Task: estimate the HSE06 + spin-orbit coupling result for conduction-band electrons in Ca2Zr3O8 (space group #12).
Answer: thermopower at 600 K for a doping level of 1e+18 cm⁻³ -621 μV/K, thermopower at 600 K for a doping level of 1e+19 cm⁻³ -424 μV/K, thermopower at 600 K for a doping level of 1e+20 cm⁻³ -234 μV/K and thermopower at 600 K for a doping level of 1e+21 cm⁻³ -88 μV/K

Q: What does r2SCAN + spin-orbit coupling give for p-type carriers in ScAlCO (space group #166) (remark: The undoped crystal's own electrons and holes change the coefficient by 10 μV/K or more up to 10¹⁸ per cm³ at 600 K and up to 10¹⁹ at 900 K, and the second set's often at heavier doping and lower temperature too. Those values hang on the gap, and on giving electrons and holes the same relaxation time. r2SCAN usually makes a gap too narrow. HSE06 gives these bands a gap of 1.18 eV)?
A: The thermopower at 600 K for a doping level of 1e+18 cm⁻³ is 460 μV/K, the thermopower at 600 K for a doping level of 1e+19 cm⁻³ is 410 μV/K, the thermopower at 600 K for a doping level of 1e+20 cm⁻³ is 214 μV/K and the thermopower at 600 K for a doping level of 1e+21 cm⁻³ is 46 μV/K.

Task: estimate the HSE06 + spin-orbit coupling result for p-type carriers in Cu2O (space group #74).
Answer: thermopower at 600 K for a doping level of 1e+18 cm⁻³ 733 μV/K, thermopower at 600 K for a doping level of 1e+19 cm⁻³ 544 μV/K, thermopower at 600 K for a doping level of 1e+20 cm⁻³ 348 μV/K and thermopower at 600 K for a doping level of 1e+21 cm⁻³ 174 μV/K

Q: What does r2SCAN + spin-orbit coupling give for conduction-band electrons in scotlandite (PbSO3)?
A: The thermopower at 600 K for a doping level of 1e+18 cm⁻³ is -698 μV/K, the thermopower at 600 K for a doping level of 1e+19 cm⁻³ is -500 μV/K, the thermopower at 600 K for a doping level of 1e+20 cm⁻³ is -308 μV/K and the thermopower at 600 K for a doping level of 1e+21 cm⁻³ is -143 μV/K.

Q: What does r2SCAN + spin-orbit coupling give for p-type carriers in Sr2GaGeP (space group #11) (remark: The undoped crystal's own electrons and holes change the coefficient by 10 μV/K or more up to 10¹⁸ per cm³ at 300 K, up to 10¹⁹ at 600 K and up to 10²⁰ at 900 K, and the second set's often at heavier doping and lower temperature too. Those values hang on the gap, and on giving electrons and holes the same relaxation time. r2SCAN usually makes a gap too narrow. HSE06 gives these bands a gap of 0.39 eV)?
A: The thermopower at 600 K for a doping level of 1e+18 cm⁻³ is 63 μV/K, the thermopower at 600 K for a doping level of 1e+19 cm⁻³ is 114 μV/K and the thermopower at 600 K for a doping level of 1e+20 cm⁻³ is 114 μV/K.

Task: estimate the r2SCAN + spin-orbit coupling result for p-type carriers in Ba3In2O5Te (space group #123) (remark: The undoped crystal's own electrons and holes change the coefficient by 10 μV/K or more up to 10¹⁹ per cm³ at 300 K, up to 10²⁰ at 600 K and up to 10²⁰ at 900 K, and the second set's often at heavier doping and lower temperature too. Those values, of which some even have their sign reversed, hang on the gap, and on giving electrons and holes the same relaxation time. r2SCAN usually makes a gap too narrow. HSE06 gives these bands a gap of 0.42 eV).
Answer: thermopower at 600 K for a doping level of 1e+18 cm⁻³ -61 μV/K, thermopower at 600 K for a doping level of 1e+19 cm⁻³ -23 μV/K, thermopower at 600 K for a doping level of 1e+20 cm⁻³ 155 μV/K and thermopower at 600 K for a doping level of 1e+21 cm⁻³ 105 μV/K

Task: estimate the r2SCAN + spin-orbit coupling result for holes in Mg3Sb2 (space group P-3m1) (remark: The undoped crystal's own electrons and holes change the coefficient by 10 μV/K or more up to 10¹⁸ per cm³ at 600 K and up to 10¹⁹ at 900 K, and the second set's often at heavier doping and lower temperature too. Those values, of which some even have their sign reversed, hang on the gap, and on giving electrons and holes the same relaxation time. r2SCAN usually makes a gap too narrow. HSE06 gives these bands a gap of 0.48 eV).
Answer: thermopower at 600 K for a doping level of 1e+18 cm⁻³ 294 μV/K, thermopower at 600 K for a doping level of 1e+19 cm⁻³ 281 μV/K, thermopower at 600 K for a doping level of 1e+20 cm⁻³ 118 μV/K and thermopower at 600 K for a doping level of 1e+21 cm⁻³ 54 μV/K

Task: estimate the r2SCAN + spin-orbit coupling result for p-type carriers in SrYAgSeS2 (space group #63).
Answer: thermopower at 600 K for a doping level of 1e+18 cm⁻³ 646 μV/K, thermopower at 600 K for a doping level of 1e+19 cm⁻³ 449 μV/K, thermopower at 600 K for a doping level of 1e+20 cm⁻³ 262 μV/K and thermopower at 600 K for a doping level of 1e+21 cm⁻³ 101 μV/K

Task: estimate the r2SCAN + spin-orbit coupling result for electrons in SiS2 (space group P21/c).
Answer: thermopower at 600 K for a doping level of 1e+18 cm⁻³ -569 μV/K, thermopower at 600 K for a doping level of 1e+19 cm⁻³ -375 μV/K, thermopower at 600 K for a doping level of 1e+20 cm⁻³ -210 μV/K and thermopower at 600 K for a doping level of 1e+21 cm⁻³ -109 μV/K

Task: estimate the r2SCAN + spin-orbit coupling result for electrons in ZrTe3 (space group P21/m) (remark: The undoped crystal's own electrons and holes change the coefficient by 10 μV/K or more up to 10²¹ per cm³ at 300 K, up to 10²¹ at 600 K and up to 10²¹ at 900 K, and the second set's often at heavier doping and lower temperature too. Those values hang on the overlap, and on giving electrons and holes the same relaxation time. r2SCAN can close a real gap. HSE06 gives these bands no gap).
Answer: thermopower at 600 K for a doping level of 1e+18 cm⁻³ -35 μV/K, thermopower at 600 K for a doping level of 1e+19 cm⁻³ -35 μV/K, thermopower at 600 K for a doping level of 1e+20 cm⁻³ -34 μV/K and thermopower at 600 K for a doping level of 1e+21 cm⁻³ -20 μV/K

Q: What does r2SCAN + spin-orbit coupling give for p-type carriers in Bi2Ti2O7 (space group #12)?
A: The thermopower at 600 K for a doping level of 1e+18 cm⁻³ is 713 μV/K, the thermopower at 600 K for a doping level of 1e+19 cm⁻³ is 515 μV/K, the thermopower at 600 K for a doping level of 1e+20 cm⁻³ is 318 μV/K and the thermopower at 600 K for a doping level of 1e+21 cm⁻³ is 134 μV/K.

Task: estimate the HSE06 + spin-orbit coupling result for p-type carriers in TaMnFeGe (space group #216).
Answer: thermopower at 600 K for a doping level of 1e+18 cm⁻³ 593 μV/K, thermopower at 600 K for a doping level of 1e+19 cm⁻³ 399 μV/K, thermopower at 600 K for a doping level of 1e+20 cm⁻³ 232 μV/K and thermopower at 600 K for a doping level of 1e+21 cm⁻³ 102 μV/K

Q: What does r2SCAN + spin-orbit coupling give for electrons in SrLaAl3O7 (space group Cmm2)?
A: The thermopower at 600 K for a doping level of 1e+18 cm⁻³ is -493 μV/K, the thermopower at 600 K for a doping level of 1e+19 cm⁻³ is -298 μV/K, the thermopower at 600 K for a doping level of 1e+20 cm⁻³ is -122 μV/K and the thermopower at 600 K for a doping level of 1e+21 cm⁻³ is 1 μV/K.

Q: What does HSE06 + spin-orbit coupling give for holes in GeSiSe3 (space group C2/m)?
A: The thermopower at 600 K for a doping level of 1e+18 cm⁻³ is 632 μV/K, the thermopower at 600 K for a doping level of 1e+19 cm⁻³ is 434 μV/K, the thermopower at 600 K for a doping level of 1e+20 cm⁻³ is 237 μV/K and the thermopower at 600 K for a doping level of 1e+21 cm⁻³ is 45 μV/K.

Q: What does HSE06 + spin-orbit coupling give for conduction-band electrons in CaV2O6 (space group #12) (remark: The electrons are so heavy that they may hop rather than move in bands, which the calculation assumes)?
A: The thermopower at 600 K for a doping level of 1e+18 cm⁻³ is -881 μV/K, the thermopower at 600 K for a doping level of 1e+19 cm⁻³ is -683 μV/K, the thermopower at 600 K for a doping level of 1e+20 cm⁻³ is -484 μV/K and the thermopower at 600 K for a doping level of 1e+21 cm⁻³ is -286 μV/K.

Q: What does HSE06 + spin-orbit coupling give for holes in BaBiO(AsO4) (space group P-1)?
A: The thermopower at 600 K for a doping level of 1e+18 cm⁻³ is 694 μV/K, the thermopower at 600 K for a doping level of 1e+19 cm⁻³ is 496 μV/K, the thermopower at 600 K for a doping level of 1e+20 cm⁻³ is 300 μV/K and the thermopower at 600 K for a doping level of 1e+21 cm⁻³ is 120 μV/K.

Task: estimate the HSE06 + spin-orbit coupling result for conduction-band electrons in PdSeO3 (space group #12).
Answer: thermopower at 600 K for a doping level of 1e+18 cm⁻³ -636 μV/K, thermopower at 600 K for a doping level of 1e+19 cm⁻³ -438 μV/K, thermopower at 600 K for a doping level of 1e+20 cm⁻³ -243 μV/K and thermopower at 600 K for a doping level of 1e+21 cm⁻³ -72 μV/K

Task: estimate the r2SCAN + spin-orbit coupling result for conduction-band electrons in GaZr2(PO4)3 (space group #167) (remark: The electrons are so heavy that they may hop rather than move in bands, which the calculation assumes).
Answer: thermopower at 600 K for a doping level of 1e+18 cm⁻³ -797 μV/K, thermopower at 600 K for a doping level of 1e+19 cm⁻³ -598 μV/K, thermopower at 600 K for a doping level of 1e+20 cm⁻³ -400 μV/K and thermopower at 600 K for a doping level of 1e+21 cm⁻³ -203 μV/K

Task: estimate the HSE06 + spin-orbit coupling result for electrons in Ba3CaTa2O9 (space group P-3m1).
Answer: thermopower at 600 K for a doping level of 1e+18 cm⁻³ -623 μV/K, thermopower at 600 K for a doping level of 1e+19 cm⁻³ -428 μV/K, thermopower at 600 K for a doping level of 1e+20 cm⁻³ -253 μV/K and thermopower at 600 K for a doping level of 1e+21 cm⁻³ -124 μV/K

Q: What does HSE06 + spin-orbit coupling give for conduction-band electrons in Ca2OTe (space group #129)?
A: The thermopower at 600 K for a doping level of 1e+18 cm⁻³ is -475 μV/K, the thermopower at 600 K for a doping level of 1e+19 cm⁻³ is -280 μV/K and the thermopower at 600 K for a doping level of 1e+20 cm⁻³ is -112 μV/K.

Task: estimate the HSE06 + spin-orbit coupling result for p-type carriers in Ag2MgSnSe4 (space group #82).
Answer: thermopower at 600 K for a doping level of 1e+18 cm⁻³ 611 μV/K, thermopower at 600 K for a doping level of 1e+19 cm⁻³ 416 μV/K, thermopower at 600 K for a doping level of 1e+20 cm⁻³ 238 μV/K and thermopower at 600 K for a doping level of 1e+21 cm⁻³ 107 μV/K

Q: What does HSE06 give for conduction-band electrons in PrAlO3 (space group #221)?
A: The thermopower at 600 K for a doping level of 1e+18 cm⁻³ is -526 μV/K, the thermopower at 600 K for a doping level of 1e+19 cm⁻³ is -329 μV/K and the thermopower at 600 K for a doping level of 1e+20 cm⁻³ is -149 μV/K.

Task: estimate the HSE06 + spin-orbit coupling result for p-type carriers in LaGeBO5 stillwellite (space group #144).
Answer: thermopower at 600 K for a doping level of 1e+18 cm⁻³ 747 μV/K, thermopower at 600 K for a doping level of 1e+19 cm⁻³ 548 μV/K, thermopower at 600 K for a doping level of 1e+20 cm⁻³ 349 μV/K and thermopower at 600 K for a doping level of 1e+21 cm⁻³ 140 μV/K

Task: estimate the r2SCAN + spin-orbit coupling result for p-type carriers in Ag3HfF7 (space group #8) (remark: The holes are so heavy that they may hop rather than move in bands, which the calculation assumes).
Answer: thermopower at 600 K for a doping level of 1e+18 cm⁻³ 845 μV/K, thermopower at 600 K for a doping level of 1e+19 cm⁻³ 647 μV/K, thermopower at 600 K for a doping level of 1e+20 cm⁻³ 448 μV/K and thermopower at 600 K for a doping level of 1e+21 cm⁻³ 248 μV/K